formula & space group & theory & result \\
\hline
Pt$_2$BrCl$_3$ & P1 & r2SCAN+D4 & unit cell volume 290.3 Å³; number of formula units Z 2 \\
Al$_2$B & R-3m & BLYP & unit-cell volume (hexagonal axes) 241.0 Å³; number of atoms in the cell 18 \\
YNi2Zn & Pmma & PBEsol & volume of the conventional unit cell (Z = 2) 124.2 Å³ \\
Al$_7$P$_5$As$_2$ & R3m & PBEsol & volume of the unit cell (hexagonal axes) 886.9 Å³; number of atoms in the cell 42 \\
V$_4$O$_9$ & C2/m & r2SCAN+U+rVV10 & cell volume V 617.8 Å³; number of formula units Z 4 \\
MnRuSi$_2$ & P2$_1$ & r2SCAN & conventional cell volume (8 atoms) 101.5 Å³ \\
ScNi$_2$Al$_2$Si & P6/mmm & r2SCAN & volume of the conventional unit cell 253.3 Å³; number of atoms in the cell 18 \\
Ta$_2$Zn$_4$N & P-6 & PBEsol & unit cell volume 854.3 Å³; number of formula units Z 9 \\